First-principles data

Cs3Ho3PuS8 [R-3m]
functional: r2SCAN+rVV10
net magnetic moment excluding 4f moments: 4 μB per formula unit
μ₀M (excl. 4f moments): 0.10 T

P63/mmc Hf(10-11) on Amm2 BaTiO3(010)
functional: r2SCAN+rVV10
remark: this method failed a lab check: work of separation
work per unit area to separate the interface into two free surfaces: 2.68 J m⁻²

Cs3SeO4F [P-43m], on the lattice of Cs3TeO4F
functional: PBEsol
lowest q = 0 optical phonon frequency ν_opt (minus sign if imaginary): 34.43 cm⁻¹

lead(II) titanate (100) [P21/m, no. 11], Pb-terminated, with O beneath, from the bulk band edges
functional: HSE06
conduction band minimum below the vacuum level: 1.59 eV

La2OS2 [Ibam, no. 72]
functional: r2SCAN
effective mass of electrons along the crystallographic b axis: 0.39 m_e
c-axis electron effective mass: 0.39 m_e
a-axis electron effective mass: 0.87 m_e

AgCeNaS3 [P21/m, no. 11]
functional: r2SCAN
volume per atom: 23.9 Å^3/atom

SnAuLa [P63mc, no. 186], n-type carriers
functional: r2SCAN + spin-orbit coupling
remark: The undoped crystal's own electrons and holes change the coefficient by 10 μV/K or more up to 10²¹ per cm³ at 300 K, up to 10²¹ at 600 K and up to 10²¹ at 900 K, and the second set's often at heavier doping and lower temperature too. Those values, of which some even have their sign reversed, hang on the overlap, and on giving electrons and holes the same relaxation time. r2SCAN can close a real gap
thermoelectric power (TEP) at 600 K with doping of 1e+18 per cubic centimetre: -15 μV/K
thermoelectric power (TEP) at 600 K with doping of 1e+19 per cubic centimetre: -17 μV/K
thermoelectric power (TEP) at 600 K with doping of 1e+20 per cubic centimetre: -39 μV/K
thermoelectric power (TEP) at 600 K with doping of 1e+21 per cubic centimetre: -103 μV/K

BaSrZnWO6 [F-43m]
functional: r2SCAN+rVV10
volume per atom: 12.8 Å^3/atom

Sr4RhAg2 [C2/m]
functional: r2SCAN
ω_p: 2.92 eV
v_F,rms: 4.47 ×10⁵ m/s
ρ·λ: 28.3 ×10⁻¹⁶ Ω m²
ħω_p,min: 2.67 eV
largest intraband plasma frequency: 3.09 eV
resistivity–mean free path product along the best axis: 25.5 ×10⁻¹⁶ Ω m²

TeSe5 [C2, no. 5], fluorine replacing selenium (F_Se), crystallographic site 4c, frac. coords. [0.11, 0.62, 0.82]
functional: DD-RSH-CAM
(+1/0) level relative to the valence band maximum: 0.40 eV
(+1/0) level's depth below the conduction band minimum: 0.94 eV
(0/-1) level relative to the valence band maximum: 0.98 eV
(0/-1) level's depth below the conduction band minimum: 0.37 eV

ordered Ba0.5Sr0.25Ca0.25Te [P2/m, no. 10]
functional: r2SCAN+rVV10
ΔE_hull: 21 meV per atom
crystal binding energy relative to isolated atoms: 4.36 eV atom⁻¹
calculated density: 4.90 g/cm^3
spin-orbit-corrected formation energy per atom: -2.020 eV atom⁻¹

PdS2 monolayer/Ag(110) interface
functional: r2SCAN+rVV10
ideal work of separation (unrelaxed): 0.827 J m⁻²
vertical distance between the monolayer and the surface: 2.315 Å
contact work function: 4.229 eV
change in vacuum level upon adsorption of the 2D material: 0.198 eV

Al2La2Se [R-3m, no. 166]
functional: PBEsol
lowest q = 0 optical phonon frequency ν_opt (minus sign if imaginary): 103.5 cm⁻¹

Sn2CuPd2 [P-3m1, no. 164]
functional: WC
lowest q = 0 optical phonon frequency ν_opt (minus sign if imaginary): 81.91 cm⁻¹

rock-salt ScBi [Fm-3m]
functional: r2SCAN + spin-orbit coupling
remark: The undoped crystal's own electrons and holes change the coefficient by 10 μV/K or more up to 10²¹ per cm³ at 300 K, up to 10²¹ at 600 K and up to 10²¹ at 900 K, and the second set's often at heavier doping and lower temperature too. Those values, of which some even have their sign reversed, hang on the overlap, and on giving electrons and holes the same relaxation time. r2SCAN can close a real gap. HSE06 gives these bands no gap
Seebeck coefficient S (undoped, DOS scattering, 300 K): 3 μV/K
Seebeck coefficient S (undoped, DOS scattering, 600 K): 6 μV/K
Seebeck coefficient S (undoped, DOS scattering, 900 K): 9 μV/K

hexagonal BN(0001)/hexagonal MoTe2(0001) interface, coincidence cell 2
functional: r2SCAN+rVV10
work per unit area to separate the interface into two free surfaces: 0.340 J m⁻²
minimum interfacial distance: 3.65 Å
interfacial dipole shift: -0.237 eV

Hf2MnPt [P4/mmm]
functional: r2SCAN
remark: metallic, and in good metals electrons carry most of the heat
K/G: 2.57
longitudinal speed of sound: 4.36 km/s
transverse wave speed c_T: 2.21 km/s
Debye sound velocity v_D: 2.47 km/s
Debye characteristic temperature: 287 K
minimum lattice contribution to the thermal conductivity: 0.74 W/m·K

TiPuO3Cl [C2/m, no. 12]
functional: r2SCAN+U
magnitude of the Pu spin magnetic moment with spin-orbit coupling: 4.13 μB
total spin mag. moment incl. SO coupling: 4.85 μB per formula unit

VPbSbO6 [P312, no. 149], vacancy on the lead sublattice (v_Pb)
functional: HSE06
remark: The perfect crystal gains by a distortion that a defect or a carrier set off in another calculation, so it is probably unstable at 0 K, and these numbers are for the undistorted form
(+2/-2) level relative to the valence band maximum: 0.30 eV
(+2/-2) level's depth below the conduction band minimum: 1.31 eV

GaGd3O6 [Cmc21, no. 36]
functional: r2SCAN and HSE06
maximum thickness-shear electromechanical coupling coefficient k²: 1.3 %
maximum clamped-film piezoelectric constant e_31,f: 0.35 C/m2
maximum energy harvesting figure of merit: 0.9 GPa

Ti4WIr3 [P4/mmm]
functional: r2SCAN
electronic DOS at the Fermi energy: 0.79 per eV per atom

NiCo2Fe3 [P4mm, no. 99]
functional: r2SCAN
computed electronic band gap: 0.00 eV

MgSr2Ge2O7 [P-421m, no. 113], n-type carriers
functional: r2SCAN + spin-orbit coupling
thermoelectric power (TEP) at 600 K with doping of 1e+18 per cubic centimetre: -474 μV/K
thermoelectric power (TEP) at 600 K with doping of 1e+19 per cubic centimetre: -279 μV/K
thermoelectric power (TEP) at 600 K with doping of 1e+20 per cubic centimetre: -111 μV/K

monazite-type bismuth orthophosphate [P21/c, no. 14], nitrogen replacing oxygen (N_O), Wyckoff position 4e at (0.35, 0.6, 0.04)
functional: HSE06
remark: further charges may be stable
(+3/+2) level relative to the valence band maximum: 0.81 eV
(+3/+2) level's depth below the conduction band minimum: 4.52 eV
(+2/+1) level relative to the valence band maximum: 1.29 eV
(+2/+1) level's depth below the conduction band minimum: 4.04 eV
(+1/-1) level relative to the valence band maximum: 1.69 eV
(+1/-1) level's depth below the conduction band minimum: 3.64 eV